First-principles data

compound  space group  method  remark  energy of mixing from MnPd5Ni6 and MnAu5Ni6 in the Pmm2 structure [meV/atom]
Au4MnNi6Pd  Pmm2  r2SCAN  doubtful: it includes the strain energy of another functional's geometry  -11.32